Simulation summary

compound; system; functional; remark; result
a-La2O3; Pt interstitial, mean over sites; DFT-HSE06; "this method missed its lab check; a learned potential made the glass; often inside a band"; "vertical level above valence band (charge +3 to +4) -0.42 eV; vertical level below conduction band (charge +3 to +4) 5.19 eV; vertical level above valence band (charge +2 to +3) 0.01 eV; vertical level below conduction band (charge +2 to +3) 4.76 eV"
CdGa2O4 spinel; (100)-oriented surface; DFT-r2SCAN; -; "adsorption energy of H2O on a metal or metalloid ion -1.11 eV; adsorption energy of NH3 on a metal or metalloid ion -1.09 eV; adsorption energy of H2O on a metal or metalloid ion less that of NH3 -0.02 eV"